First-principles data

At the r2SCANh level, CuGePS in R3m shows a calculated band-gap energy of 0.60 eV. According to r²SCAN, ScZrGa₆ in P4/mmm has an ε2 at 3 eV excluding the intraband (Drude) term of 16 and an ε2 at 5 eV excluding the intraband (Drude) term of 12. At the r2SCAN+U shifted to the HSE06 gap level, Li₈Fe₄O₁₁ in P1 shows a static refractive index n(0) of 2.16, an ε_inf of 4.66, a real refractive index (589 nm) of 2.42, a zero-frequency electronic birefringence Δn(0) of 0.184, an optical birefringence at 589 nm of 0.314 and an optical absorption edge at 1 μm⁻¹ (direct transitions only) of 2.20 eV. At the r2SCAN+rVV10 with HSE06 band edges level, the trigonal hafnium disulfide (0001)/tetragonal rubidium tetrafluoroaluminate (100) interface shows a valence band offset of HfS₂ with respect to RbAlF₄ of 2.94 eV and a conduction band offset of HfS₂ with respect to RbAlF₄ of -4.88 eV. According to r²SCAN, Ag₂AuTe₃ in Immm has a VLT (10 nm film) of 67 %, a hyperbolic spectral bandwidth Δ(ħω) of 0.00 eV and an avg. Im ε_inter for λ from 800 to 2500 nm of 32. At the HSEsol level, Al3P2Sb in I-4m2 (+1% biaxial strain in the (001) plane) shows a calculated min. direct gap of 1.810 eV. At the r2SCAN+rVV10 level, TmAgTe2 in P-421m shows a bulk modulus of 51 GPa. According to GGA-PBEsol, Al₂BN₂As in P3m1 has an E_form of -0.64 eV/atom. According to r²SCAN, a largely disordered lanthanum gate on a-Al₂O₃, with 4.5 interfacial O atoms per nm² (remark: a learned potential made the glass; this method failed its lab check) has an effective workfunction Φ_eff of 3.223 eV. At the r²SCAN level, eta-Ti₄Ni₂O shows a saturation magnetization of 0.40 T and a spin polarization at the Fermi level of 42 %. According to HSE, electrons in Tb2Ti2O7 in Fd-3m has a S at carrier concentration 1e+18 cm⁻³ and T = 600 K of -693 uV/K, a S at carrier concentration 1e+19 cm⁻³ and T = 600 K of -495 uV/K, a S at carrier concentration 1e+20 cm⁻³ and T = 600 K of -306 uV/K and a S at carrier concentration 1e+21 cm⁻³ and T = 600 K of -162 uV/K. At the r2SCAN with spin–orbit coupling level, SrCo₂GeAs in I4mm shows an orbital moment μL of Co with magnetisation parallel to [110] of 0.057 Bohr magnetons. According to r2SCAN+rVV10, AgCrP2Se6 in C2/c has an interlayer slip barrier per unit area of 1.63 meV Å⁻² and a sliding barrier ΔE_slide (larger value if there are two inequivalent gaps) of 1.63 meV Å⁻². According to r2SCAN with spin–orbit coupling, negative charge carriers (e⁻) in chalcopyrite ZnSnAs₂ (remark: The undoped crystal's own electrons and holes change the coefficient by 10 μV/K or more up to 10¹⁸ per cm³ at 900 K, and the second set's often at heavier doping and lower temperature too. Those values hang on the gap, and on giving electrons and holes the same relaxation time. r2SCAN usually makes a gap too narrow. HSE06 gives these bands a gap of 0.71 eV) has a S at carrier concentration 1e+18 cm⁻³ and T = 300 K of -95 uV/K and a S at carrier concentration 1e+19 cm⁻³ and T = 300 K of -36 uV/K. According to HSE, C₁₂H₁₂N₂OS in P2₁ has a calculated band-gap energy of 4.03 eV. At the r2SCAN+rVV10 level, the (100) surface of C4H4CdN4O6 in P21/c (ending in half a plane of O over N, O, O, O, H, H, half a plane of O and H, from the bulk band edges) shows an E_vac − E_CBM of 4.82 eV. According to r²SCAN, alpha-ZrF₄ has a Zr-projected mean phonon frequency of 250 1/cm and a F-projected mean phonon frequency of 319 1/cm. According to r²SCAN, Tl₃LaTe₂O₉ in P6₃/mmc has an energy above the convex hull of 17 meV atom⁻¹, a cohesion energy of 4.20 eV/atom, a crystallographic density Dx of 7.71 g/cm^3 and a formation energy per atom including spin-orbit coupling of -1.464 eV/atom. According to r2SCAN with HSE06 band edges, Hᵢ in BaMo₄O₈(PO₄)₂ in I-42m has an unpaired electron count at charge +1 of 0.00, an unpaired electron count at charge 0 of 1 and an unpaired electron count at charge -1 of 0.00. According to r²SCAN, Fe₂TeS₃ in Pm has a total spin magnetic moment with spin-orbit coupling of 0.19 μB per formula unit. According to GGA-PBEsol, the In₄GeSb₂Te (211) surface in I-42m has a surface energy σ of 0.48 J m⁻². At the r²SCAN level, Sc₃Hf₄TiN₈ in R-3m shows an ε2 at 0.5 eV excluding the intraband (Drude) term of 73, an ε2 at 0.75 eV excluding the intraband (Drude) term of 21, an ε2 at 1 eV excluding the intraband (Drude) term of 8.6, an ε2 at 1.25 eV excluding the intraband (Drude) term of 5.0, an ε2 at 1.5 eV excluding the intraband (Drude) term of 2.8 and an ε2 at 2 eV excluding the intraband (Drude) term of 1.2. According to GGA-PBEsol, the Ti₃Cu (110) surface in Pm-3n has a surface energy σ of 2.39 J m⁻². According to r2SCAN+rVV10, Ba5In4Te4S7 in Imm2 has a Ba-projected mean phonon frequency of 82 1/cm, an In-projected mean phonon frequency of 124 1/cm, a Te-projected mean phonon frequency of 94 1/cm and a S-projected mean phonon frequency of 211 1/cm. According to r2SCAN+rVV10, Fd-3m CoAl2O4(110) on P-4m2 Si3Ge(112) [diamond structure (110)] has a W_sep of 1.71 J m⁻², a shortest film–substrate distance of 1.73 angstrom and an interface dipole of -0.423 eV. According to r²SCAN, Sc2Ru3Zn in R-3m (remark: metallic, and in good metals electrons carry most of the heat) has a B/G ratio of 3.22, a longitudinal speed of sound of 5.45 km s⁻¹, a shear wave velocity of 2.55 km s⁻¹, an average acoustic velocity of 2.87 km s⁻¹, a θ_Debye of 338 K and a minimum phonon thermal conductivity of 0.92 W/(m·K). At the r2SCAN+rVV10 with HSE06 band edges level, hexagonal ruthenium(0001) on a tetragonal InGaP₂(100) [zincblende (110)] substrate (remark: this method failed a lab check: a barrier's change between two metals on one substrate) shows an electron barrier height of 0.47 eV and a hole barrier height of 1.31 eV. At the HISS level, the (100) surface of Mn3Ga2Al in Cmmm (5.7 Å film) shows a calculated band-gap energy of 0.00 eV. At the r2SCAN+rVV10 level, Ca₄PuSe₅ in I4/mmm shows a cell volume per atom of 25.8 Å³ per atom. According to r²SCAN, CsKMgH4 in Cmcm has a cesium electric field gradient (Vzz) of 2.16 ×10²¹ V/m², a ηQ(Cs) of 0.85, a magnitude of CQ(Cs) of 0.179 MHz, a Cs NQR frequency ν_NQR (highest line) of 0.035 MHz, a potassium electric field gradient (Vzz) of 0.83 ×10²¹ V/m² and a ηQ(K) of 0.31. At the r2SCAN with spin–orbit coupling level, C₆H₁₆Br₆N₄O₄Re in P-1 shows a spin magnetisation of 0.07 T. At the r²SCAN level, Y₃S₂ in R-3m shows an ε2 at 0.5 eV excluding the intraband (Drude) term of 39, an ε2 at 0.75 eV excluding the intraband (Drude) term of 31, an ε2 at 1 eV excluding the intraband (Drude) term of 32, an ε2 at 1.25 eV excluding the intraband (Drude) term of 22, an ε2 at 1.5 eV excluding the intraband (Drude) term of 15 and an ε2 at 2 eV excluding the intraband (Drude) term of 10.